At the PBE+D3(BJ) level, beta-Bi₂Pd shows a cell volume V (Z = 2) of 144.1 Å³ and a volume per atom of 24.02 Å³.
According to r²SCAN+D3(BJ), HgTcF₆ (space group No. 12) has a cell volume V (16 atoms) of 229.7 Å³.